DFT results

[DFT-HSE06] Al4PAs2Sb (#82), cell parameters taken from Ga4PAs2Sb: theoretical energy gap = 1.67 eV
[DFT-HSE06] Cu3CaO4 (#223): theoretical energy gap = 2.40 eV
[DFT-r2SCAN] Y4SeO2 (#166): theoretical energy gap = 0.00 eV
[DFT-HSE06] Zr3Fe4As4 (Pm): theoretical energy gap = 0.00 eV
[DFT-HSE06] Tl3K2RbBr6 (#12): theoretical energy gap = 4.11 eV
[DFT-r2SCAN] Au7Ag (#225): theoretical energy gap = 0.00 eV
[DFT-HSE06] Ba3Si2O7 (P21/c): theoretical energy gap = 5.73 eV
[DFT-HSE06] C12H24Br2FeN24O6 (P-1): theoretical energy gap = 1.91 eV